| Formula | Space group | Case | Theory | Remark | Result |
|---|---|---|---|---|---|
| Sc2Zr2FeRuCo2 | I4mm, tetragonal | +1.2% biaxial strain in the (001) plane | PET-OMat-S (machine-learned potential) | - | average volume per atom 16.4 Å³ per atom |
| potassium mercury tin sulfide (K2HgSnS4) | C2, monoclinic | - | r2SCAN+rVV10 | - | ΔE_hull 0.0 meV per atom; atomization energy per atom 3.19 eV atom⁻¹; ρ 4.07 g cm⁻³; SOC-corrected formation energy -0.893 eV atom⁻¹ |
| silver platinum fluoride (Ag3PtF7) | Cm, monoclinic | - | r2SCAN | - | energy spacing of the two uppermost valence bands 0.05 eV |
| Ge3Si6C | Cm, monoclinic | +1.5% uniaxial strain along [001] | PBEsol | - | lowest zone-centre optic mode frequency (negative when imaginary) 92.50 1/cm |
| alpha-quartz GeO2 | P3121, trigonal | P_Ge–Si_Ge pair | HSE06 | P_Ge–Si_Ge(-1) has rearranged away from the named sites; the host may rearrange around P_Ge–Si_Ge(-1); the host may rearrange around P_Ge(-1) | pair binding energy for n-type limit, EF = Ec (energy released on pairing) 0.02 eV |
| LuSBr | Pmmn, orthorhombic | at 600 K | r2SCAN+rVV10 | - | v_median of heat carriers along the axis of largest κ 1.5 km s⁻¹; median phonon lifetime (heat-carrying modes, κ_max direction) 7.2 ps |
| Ag2ZnSiTe4 | I-42m, tetragonal | - | r2SCAN+rVV10 | - | C11 61.6 GPa; C12 42.9 GPa; C13 43.5 GPa; C33 69.0 GPa; C44 20.3 GPa; C66 23.5 GPa |
| La2AgSbS5 | Cmc21 | - | r2SCAN + spin-orbit coupling | - | valence-band spin splitting Δv 17 meV; conduction-band spin splitting Δc 63 meV |
| Sr2NiN2 | I4/mmm | at 300 K | r2SCAN | - | κ_lat (a axis) 9.0 W m⁻¹ K⁻¹; lattice thermal conductivity κl in the b direction 9.0 W m⁻¹ K⁻¹; c-axis lattice thermal conductivity 9.8 W m⁻¹ K⁻¹ |
| CdMnBr4 | R-3m | - | r2SCAN+U+rVV10 | - | 4d orbital population per Cd atom (occupied states) 10; mean energy of the filled cadmium 4d states measured from the valence band edge -7.51 eV; 3d orbital population per Mn atom (occupied states) 5.2; mean energy of the filled manganese 3d states measured from the valence band edge -3.25 eV; 4p orbital population per Br atom (occupied states) 5.6; mean energy of the filled bromine 4p states measured from the valence band edge -2.05 eV |
| Mg2CdZn3Te6 | P3m1 | - | r2SCAN+D4 | - | mean electronic dielectric constant ε∞ 6.719; long-wavelength index of refraction (isotropic average) 2.592 |
| Ni3OF5 | P1, triclinic | - | r2SCAN+U | - | effective hole mass mh parallel to [1−10] 3.4 m₀; hole mass 14° off the c-axis 18 m₀; effective mass of holes at an angle of 20° to [110] 32 m₀ |
| Ce2Th3O9 | I-4m2 | - | r2SCAN+U shifted to the HSE06 gap | - | static refractive index n(0) 2.07; ε_inf 4.28; refractive index at 589 nm 2.32; optical anisotropy Δn in the long-wavelength limit 0.074; double refraction for 589 nm light 0.411; threshold energy for direct absorption of 1 per micrometer 1.98 eV |
| KNaZnO2 | C2/c | - | r2SCAN | - | bulk modulus B0 62 GPa |
| YSb3S6 | P21/m, monoclinic | holes in the valence band | HSE06 + spin-orbit coupling | - | thermoelectric power at 900 K and a carrier density of 1e+18 cm⁻³ 647 uV/K; thermoelectric power at 900 K and a carrier density of 1e+19 cm⁻³ 449 uV/K; thermoelectric power at 900 K and a carrier density of 1e+20 cm⁻³ 251 uV/K; thermoelectric power at 900 K and a carrier density of 1e+21 cm⁻³ 75 uV/K |
| cesium sodium ytterbium chloride (Cs2NaYbCl6) | Fm-3m, cubic | - | r2SCAN+rVV10 | - | size of the Na NMR quadrupolar coupling CQ 0.018 MHz; highest nuclear quadrupole resonance frequency of sodium 0.009 MHz; main component Vzz of the EFG tensor at Cl 4.13 ×10²¹ V/m²; asymmetry parameter η of the Cl EFG tensor 0.16; size of the Cl NMR quadrupolar coupling CQ 8.15 MHz; highest nuclear quadrupole resonance frequency of chlorine 4.09 MHz |
| chromium sulfide (Cr5S8) | C2/m, monoclinic | - | r2SCAN+rVV10 | - | E_f -0.99 eV atom⁻¹ |
| SrCa4O5 | C2/m | N on O's site, site 2c at 0 0 0.5 | r2SCAN with HSE06 band edges | - | ε(+/0) − Ev 1.12 eV; Ec − ε(+/0) 4.04 eV |
| lithium chromium bromide (LiCrBr4) | P2/m, monoclinic | - | r2SCAN+U+rVV10 | - | average on-site IFC (Li) 29 N/m; average on-site IFC (Cr) 178 N/m; average on-site IFC (Br) 79 N/m |
| intermetallic SrPtGa2 | Cmcm, orthorhombic | - | r2SCAN | - | 4d-projected local density of states at the Fermi level per eV per strontium atom 0.39; 5d-projected local density of states at the Fermi level per eV per platinum atom 0.22; 4s-projected local density of states at the Fermi level per eV per gallium atom 0.050; 4p-projected local density of states at the Fermi level per eV per gallium atom 0.44 |
| amorphous Si0.5La0.38Al0.07Ti0.05O1.775 | - | - | HSE06 | a learned potential made the glass | calculated band gap including tail states 5.129 eV |
| intermetallic La3Rh2In4 | P-6, hexagonal | - | r2SCAN | - | optical reflectivity R at 450 nm 50 %; optical reflectivity R at 550 nm 56 %; optical reflectivity R at 633 nm 55 %; optical reflectivity R at 650 nm 54 % |
| Ag3Sn2Ge3P6 | I-43m | - | r2SCAN + spin-orbit coupling | The undoped crystal's own electrons and holes change the coefficient by 10 μV/K or more up to 10¹⁸ per cm³ at 300 K, up to 10²⁰ at 600 K and up to 10²⁰ at 900 K, and the second set's often at heavier doping and lower temperature too. Those values, of which some even have their sign reversed, hang on the gap, and on giving electrons and holes the same relaxation time. r2SCAN usually makes a gap too narrow. HSE06 gives these bands a gap of 0.49 eV | undoped thermopower S at 300 K with relaxation time inversely proportional to the DOS -501 uV/K; undoped thermopower S at 600 K with relaxation time inversely proportional to the DOS -224 uV/K; undoped thermopower S at 900 K with relaxation time inversely proportional to the DOS -116 uV/K |
| PrSmS3 | R-3 | (11-20) surface | r2SCAN+rVV10 | - | specific surface energy 0.85 J m-2 |